DFT (r2SCAN) run on Cu2RuWO6 [P1] finished: cell volume (Z = 8) = 869.6 Å³
r2SCAN+rVV10 run on triclinic Rh5Bi8 [No. 2] finished: conventional cell volume (Z = 1) = 305.8 Å³, volume per atom = 23.52 Å³